YPt2Ga3 [P6/mmm, no. 191] was studied in r2SCAN, where its wavelength (dip in reflectance) equals 410 nm and its reflectance (dip in reflectance) equals 37 %.
Within r2SCAN, CaNiAg [Imma] is found to have a wavelength (dip in reflectance) of 650 nm and a reflectance (dip in reflectance) of 57 %.
YCu3V4O12 [C2/m, no. 12] was studied in r²SCAN+U, where its wavelength (dip in reflectance) equals 610 nm and its reflectance (dip in reflectance) equals 20 %.
Within r2SCAN, ordered LaZnIn0.5Ga0.5 [P3m1, no. 156] is found to have a wavelength (dip in reflectance) of 540 nm and a reflectance (dip in reflectance) of 54 %.
ordered CaMg0.5Zn1.5Ge2 [P-4m2, no. 115] was studied in r2SCAN, where its wavelength (dip in reflectance) equals 750 nm and its reflectance (dip in reflectance) equals 42 %.
Within r2SCAN, ScPd8 [I4/mmm] is found to have a wavelength (dip in reflectance) of 440 nm and a reflectance (dip in reflectance) of 51 %.
La6Mg5Sn [Cmmm, no. 65] was studied in r2SCAN, where its wavelength (dip in reflectance) equals 480 nm and its reflectance (dip in reflectance) equals 52 %.
Ti2CrIr2PdAl2 [P-4m2, no. 115] was studied in r2SCAN, where its wavelength (dip in reflectance) equals 450 nm and its reflectance (dip in reflectance) equals 45 %.
K3LuB24 [Amm2, no. 38] was studied in r2SCAN, where its wavelength (dip in reflectance) equals 730 nm and its reflectance (dip in reflectance) equals 7 %.
La3Pt8Al [R3m, no. 160] was studied in r2SCAN, where its wavelength (dip in reflectance) equals 630 nm and its reflectance (dip in reflectance) equals 51 %.
Within r2SCAN, Ba2GaAl2 [C2/m] is found to have a wavelength (dip in reflectance) of 550 nm and a reflectance (dip in reflectance) of 41 %.
LaAlSn [P-6m2, no. 187] was studied in r2SCAN, where its wavelength (dip in reflectance) equals 460 nm and its reflectance (dip in reflectance) equals 44 %.
Within r2SCAN, Sc6AsP2S3 [C2/m] is found to have a wavelength (dip in reflectance) of 750 nm and a reflectance (dip in reflectance) of 15 %.
Within r2SCAN, ZrCuAuIn [F-43m, no. 216] is found to have a wavelength (dip in reflectance) of 610 nm and a reflectance (dip in reflectance) of 45 %.